Q: What does B3LYP give for Ga3AsSb2 (Cmc21)?
A: The calculated electronic band gap is 0.65 eV.

Q: What does DFT-HSE06 give for the (100) facet of lanthanum bismuth oxide LaBiO$_{3}$ (Pnma) (6.5 Å slab)?
A: The calculated electronic band gap is 3.51 eV.

Q: What does DFT-r2SCAN give for Tl$_{2}$Ga$_{2}$Sb$_{2}$O$_{7}$ (P$\bar{3}$m1)?
A: The calculated electronic band gap is 3.25 eV.

Q: What does DFT-HSE06 give for the potassium thallium indium bromide K$_{2}$Tl$_{3}$InBr$_{6}$ (C2/m)?
A: The calculated electronic band gap is 2.80 eV.

Q: What does DFT-HSE06 give for the (0001) facet of chromium nitride Cr$_{3}$N$_{2}$ (R$\bar{3}$c) (9.4 Å slab)?
A: The calculated electronic band gap is 0.00 eV.

Task: estimate the HSE03+SOC result for the rhodium zinc germanide Rh$_{4}$ZnGe$_{2}$ (P4/mmm).
Answer: calculated electronic band gap 0.00 eV

Task: estimate the DFT-PBEsol result for the palladium silicide Pd$_{4}$Si (Cmmm).
Answer: calculated electronic band gap 0.00 eV

Task: estimate the DFT-r2SCAN result for Mg$_{7}$Zn$_{2}$Fe$_{21}$O$_{39}$N (Cm).
Answer: calculated electronic band gap 0.00 eV

Task: estimate the DFT-HSE06 result for a (010) film of InPd4Sb3 (about 11 Å thick (on the ordered crystal's own axes), with P for the outermost Sb).
Answer: calculated electronic band gap 0.00 eV

Q: What does DFT-HSE06 give for a random alloy of Sn0.952Pt0.048Se2 (P-3m1)?
A: The calculated electronic band gap is 1.33 eV.

Task: estimate the HISS result for wurtzite-stannite Cu$_{2}$HgSiS$_{4}$.
Answer: calculated electronic band gap 2.29 eV

Task: estimate the DFT-HSE06 result for the potassium tin hydride KSnH (P2$_{1}$/m).
Answer: calculated electronic band gap 0.89 eV

Task: estimate the DFT-HSE06 result for a (100) film of TiNb2Ga2 (about 14 Å thick (on the ordered crystal's own axes), with Ge for the outermost Ga).
Answer: calculated electronic band gap 0.00 eV

Task: estimate the r2SCAN+rVV10 result for CsCdSb (P4/nmm).
Answer: calculated electronic band gap 0.00 eV

Q: What does DFT-HSE06 give for TlY3O6 (R-3)?
A: The calculated electronic band gap is 3.67 eV.

Task: estimate the DFT-HSE06 result for intermetallic Ti$_{5}$ZnGa$_{2}$(100) (I4/mmm) (6.0 Å slab).
Answer: calculated electronic band gap 0.00 eV